r²SCAN0 predicts that C1b NiMnSb has a Debye temperature of 321 K. Experiment gives it a Debye temperature of 312 K (bulk, from wave vector dependent scattering, inelastic neutron scattering). r2SCAN gives AuRh3Y4 (space group No. 123) (remark: metallic, and in good metals electrons carry most of the heat) a Debye temperature of 233 K and a minimum lattice thermal conductivity of 0.59 W/(m K).